DFT results

Boltzmann equation in r2SCAN, with Ga's mass set to 26 gives MgGa2SiN4 in #31 (temperature: 300, grain: 20, mass of: Ga, mass: 26.0) a share of the lattice thermal conductivity that is tunnelling between modes at 300 K by the Boltzmann equation in r2SCAN, with one element's mass changed of 0.32 %, a share of the heat-carrying phonons' scattering that is by four-phonon collisions at 300 K by the Boltzmann equation in r2SCAN, with one element's mass changed of 2.0 %, a free path beyond which half of the heat is carried at 300 K by the Boltzmann equation in r2SCAN, with one element's mass changed of 290.9 nm, a lattice thermal conductivity along a at 300 K by the Boltzmann equation in r2SCAN, with one element's mass changed of 97.55 W/(m K), a lattice thermal conductivity along b at 300 K by the Boltzmann equation in r2SCAN, with one element's mass changed of 97.05 W/(m K) and a lattice thermal conductivity along c at 300 K by the Boltzmann equation in r2SCAN, with one element's mass changed of 104.68 W/(m K).